Computed values

Nowotny–Juza LiZnP by revPBE+D3 -> enthalpy of formation -0.6 eV per atom
diamond-cubic Ge by r2SCAN0 -> C33 140 GPa, C44 75.3 GPa, C66 75.3 GPa; vs lab value: C44 67.1 GPa (single crystal, 298 K)